First-principles data

When SnIrRhHf (space group No. 216) is calculated with GGA-PBEsol, the wavenumber of the lowest-lying optical phonon at the Brillouin zone centre (negative if imaginary) is 59.62 cm^-1.
We ran PET-OMat-S+D3(BJ) (machine-learned potential) on GaSeCl (space group P21/m) (on the lattice of GaSCl) and found that its wavenumber of the lowest-lying optical phonon at the Brillouin zone centre (negative if imaginary) is 57.45 cm^-1.
When BiSnIn2Ag (space group No. 156) is calculated with MACE-MPA-0 (machine-learned potential), the wavenumber of the lowest-lying optical phonon at the Brillouin zone centre (negative if imaginary) is 48.97 cm^-1.
We ran LDA on MnS2 (space group P-3m1) (remark: doubtful) and found that its wavenumber of the lowest-lying optical phonon at the Brillouin zone centre (negative if imaginary) is 264.2 cm^-1.
When copper(I) tetracyanoborate (CuBC4N4) (space group No. 215) (-4.5% uniaxial strain along [001], other dimensions held) is calculated with HSE, the wavenumber of the lowest-lying optical phonon at the Brillouin zone centre (negative if imaginary) is 58.81 cm^-1.
When SnPbAs2 (space group No. 122) is calculated with GGA-PBEsol, the wavenumber of the lowest-lying optical phonon at the Brillouin zone centre (negative if imaginary) is 30.77 cm^-1.
When Li2CsSeCl (space group No. 107) is calculated with GGA-PBEsol, the wavenumber of the lowest-lying optical phonon at the Brillouin zone centre (negative if imaginary) is 59.02 cm^-1, the mean high-frequency relative permittivity is 3.579, the polarization-averaged long-wavelength refractive index is 1.892 and the optical birefringence (extraordinary minus ordinary) is -0.038.
We ran GGA-PBEsol on ordered FrCl0.25Br0.75 (space group No. 221) and found that its wavenumber of the lowest-lying optical phonon at the Brillouin zone centre (negative if imaginary) is 19.17 cm^-1, its mean high-frequency relative permittivity is 2.723, its polarization-averaged long-wavelength refractive index is 1.650 and its optical birefringence (extraordinary minus ordinary) is 0.000.
We ran r²SCAN on AuAg2Rb3Cl6 (space group No. 12) and found that its wavenumber of the lowest-lying optical phonon at the Brillouin zone centre (negative if imaginary) is 11.14 cm^-1, its mean high-frequency relative permittivity is 2.194 and its polarization-averaged long-wavelength refractive index is 1.481.
We ran r²SCAN on ordered ScTe0.5Se1.5 (space group No. 1) (-4.5% biaxial strain in the (010) plane, other dimensions held) and found that its wavenumber of the lowest-lying optical phonon at the Brillouin zone centre (negative if imaginary) is 48.33 cm^-1.
We ran HSE06+D3 on ordered BBr0.5I2.5 (space group No. 6) (at 4 GPa) and found that its wavenumber of the lowest-lying optical phonon at the Brillouin zone centre (negative if imaginary) is 42.33 cm^-1.
When Ga5Hf (space group No. 65) is calculated with GGA-PBEsol, the wavenumber of the lowest-lying optical phonon at the Brillouin zone centre (negative if imaginary) is 51.61 cm^-1.
We ran MACE-MPA-0 (machine-learned potential) on Mo3Ta5 (space group No. 229) and found that its wavenumber of the lowest-lying optical phonon at the Brillouin zone centre (negative if imaginary) is 119.5 cm^-1.
We ran HSE on Sn2CuCo (space group No. 164) and found that its wavenumber of the lowest-lying optical phonon at the Brillouin zone centre (negative if imaginary) is 132.4 cm^-1.
We ran r²SCAN on Ba2Ta2O7 (space group Cmcm) (at 20 GPa) and found that its wavenumber of the lowest-lying optical phonon at the Brillouin zone centre (negative if imaginary) is 42.36 cm^-1, its mean high-frequency relative permittivity is 4.615 and its polarization-averaged long-wavelength refractive index is 2.148.
We ran r²SCAN+D3(BJ) on TaFeCSe2 (space group No. 156) and found that its wavenumber of the lowest-lying optical phonon at the Brillouin zone centre (negative if imaginary) is 105.6 cm^-1.
When ReUB3 (space group No. 194) (+2.4% uniaxial strain along [11-20]) is calculated with GGA-PBEsol, the wavenumber of the lowest-lying optical phonon at the Brillouin zone centre (negative if imaginary) is 122.8 cm^-1.
We ran HSE on LiCd2GaS4 (space group I-42m) (-3% biaxial strain in the (001) plane) and found that its wavenumber of the lowest-lying optical phonon at the Brillouin zone centre (negative if imaginary) is 69.39 cm^-1.
We ran PET-OMAD-S (machine-learned potential) on Au2CuAg (space group No. 25) and found that its wavenumber of the lowest-lying optical phonon at the Brillouin zone centre (negative if imaginary) is 52.33 cm^-1.
When PtAgCu2 (space group R-3m) is calculated with PET-OMat-S (machine-learned potential), the wavenumber of the lowest-lying optical phonon at the Brillouin zone centre (negative if imaginary) is 32.82 cm^-1.
We ran SevenNet-0 (machine-learned potential) on IrPbNaH6 (space group No. 216) and found that its wavenumber of the lowest-lying optical phonon at the Brillouin zone centre (negative if imaginary) is 28.11 cm^-1.
When GaInAl2AsSb3 (space group No. 38) (on the lattice of Al2InGaPSb3) is calculated with r²SCAN, the wavenumber of the lowest-lying optical phonon at the Brillouin zone centre (negative if imaginary) is 32.63 cm^-1.
When GeAs4STe6 (space group No. 164) is calculated with r²SCAN+rVV10, the wavenumber of the lowest-lying optical phonon at the Brillouin zone centre (negative if imaginary) is -47.02 cm^-1.
When TiWMo2Si4 (space group No. 25) is calculated with GGA-PBEsol, the wavenumber of the lowest-lying optical phonon at the Brillouin zone centre (negative if imaginary) is 48.20 cm^-1.
We ran GGA-PBEsol on In2Ni3Ge (space group No. 191) (-2.4% biaxial strain in the (11-20) plane) and found that its wavenumber of the lowest-lying optical phonon at the Brillouin zone centre (negative if imaginary) is -47.22 cm^-1.
When AgCa2As (space group No. 225) is calculated with r²SCAN, the wavenumber of the lowest-lying optical phonon at the Brillouin zone centre (negative if imaginary) is 75.59 cm^-1.
When Ca2H2BrI (space group No. 99) is calculated with GGA-PBEsol, the wavenumber of the lowest-lying optical phonon at the Brillouin zone centre (negative if imaginary) is 67.09 cm^-1, the mean high-frequency relative permittivity is 4.407, the polarization-averaged long-wavelength refractive index is 2.099 and the optical birefringence (extraordinary minus ordinary) is -0.043.
We ran GGA-PBEsol on InPt5 (space group No. 189) (+1.6% biaxial strain in the (0001) plane, other dimensions held) and found that its wavenumber of the lowest-lying optical phonon at the Brillouin zone centre (negative if imaginary) is 59.36 cm^-1.
When BeSr2As2 (space group No. 36) (on the lattice of Sr2BeP2) is calculated with r²SCAN, the wavenumber of the lowest-lying optical phonon at the Brillouin zone centre (negative if imaginary) is 65.62 cm^-1.
When PbSr3S4 (space group No. 123) is calculated with GGA-PBEsol, the wavenumber of the lowest-lying optical phonon at the Brillouin zone centre (negative if imaginary) is 43.04 cm^-1, the mean high-frequency relative permittivity is 7.063 and the polarization-averaged long-wavelength refractive index is 2.658.
We ran GGA-PBEsol on SrHOI (space group No. 186) (-1% biaxial strain in the (0001) plane) and found that its wavenumber of the lowest-lying optical phonon at the Brillouin zone centre (negative if imaginary) is 27.21 cm^-1, its mean high-frequency relative permittivity is 3.657, its polarization-averaged long-wavelength refractive index is 1.912 and its optical birefringence (extraordinary minus ordinary) is -0.020.
When La2TiZnSb2O2 (space group P-4m2) is calculated with SevenNet-l3i5 (machine-learned potential), the wavenumber of the lowest-lying optical phonon at the Brillouin zone centre (negative if imaginary) is 42.46 cm^-1.